DFT results

At the SOGGA level, rock-salt ScS shows a unit cell volume of 135.3 Å³ and a number of formula units Z of 4. According to MACE-MPA-0 (machine-learned potential), SrCaTi2SnO8 [Cm] has a unit cell volume (26 atoms) of 359.7 Å³. At the LAK level, W12Pt2AgAl [P2/m, no. 10] shows a unit cell volume (Z = 1) of 254.8 Å³. According to r2SCAN+rVV10, Pb2PtI6 [P2_1/c, no. 14] has a unit cell volume of 647.6 Å³ and a number of atoms in the cell of 18.